Computed values

Crystal & Space group & System & Theory & Result & measured \\
\hline
Sc$_{3}$In$_{3}$ZrSe$_{8}$ & R-3m & interstitial hydrogen, at the chemical potential limit most favorable to the defect & r2SCAN+rVV10 with HSE06 band edges & formation energy with the Fermi level at midgap 1.27 eV & - \\
Ba2NiWO6 & Fm-3m & - & r2SCAN+U & highest spin moment in any atom-centred sphere 1.73 μB & ordered moment 2.3 μB (perovskite, for Ni, neutron diffraction) \\